Calculated properties

When TiHfF6 (Fm-3m) is calculated with DFT-PBEsol (remark: doubtful: the cell is unstable against strain in DFT), the arithmetic mean of the Voigt and Reuss shear moduli is 31.22 GPa, the VRH Young's modulus is 83.68 GPa, the single-crystal elastic constant C11 is 223.6 GPa, the single-crystal elastic constant C12 is 19.02 GPa, the single-crystal elastic constant C44 is 9.94 GPa and the ν_H is 0.340.
We ran DFT-PBEsol on HgBa2O2Br2 (C2/m) and found that its arithmetic mean of the Voigt and Reuss shear moduli is 15.54 GPa, its VRH Young's modulus is 41.08 GPa, its ν_H is 0.322, its longitudinal acoustic velocity (polycrystalline average) is 3.090 km/s and its shear sound speed (polycrystalline) is 1.585 km/s.
We ran PET-OMat-S (machine-learned potential) on Ag2ErLaSi2 (P-3m1) and found that its arithmetic mean of the Voigt and Reuss shear moduli is 44.21 GPa, its VRH Young's modulus is 112.0 GPa, its single-crystal elastic constant C11 is 162.2 GPa, its single-crystal elastic constant C12 is 59.93 GPa, its single-crystal elastic constant C13 is 51.92 GPa and its single-crystal elastic constant C33 is 94.66 GPa.
We ran PET-OMAD-S (machine-learned potential) on HgCd4STe4 (R3m) and found that its arithmetic mean of the Voigt and Reuss shear moduli is 13.10 GPa, its VRH Young's modulus is 35.59 GPa, its single-crystal elastic constant C11 is 62.91 GPa, its single-crystal elastic constant C12 is 31.61 GPa, its single-crystal elastic constant C13 is 30.42 GPa and its single-crystal elastic constant C33 is 67.11 GPa.